We ran vdW-DF2 on Pb₂Cd₃SeTe₄ in I4mm (at 6 GPa) and found that its density of states within about 0.2 eV of the Fermi level is 0.200 states/eV per atom. We ran DFT-LDA on Co₂B₃ in P6₃/mmc and found that its density of states within about 0.2 eV of the Fermi level is 0.465 states/eV per atom. We ran DFT-LDA on Pt₆Cu₅Al(010) in Cmmm (17.6 Å film) and found that its density of states within about 0.2 eV of the Fermi level is 0.517 states/eV per atom. We ran DFT (PBEsol) on AgCoCu₂Al₆ in P3m1 and found that its density of states within about 0.2 eV of the Fermi level is 0.204 states/eV per atom.